First-principles data

At the r²SCAN level, orthorhombic CRb (space group Immm) shows a unit cell volume (Z = 4) of 243.4 Å³ and a volume per atom of 30.43 Å³.
At the r2SCAN+rVV10 level, orthorhombic P4S5 (space group P2_12_12_1) shows a unit cell volume (Z = 4) of 959.0 Å³.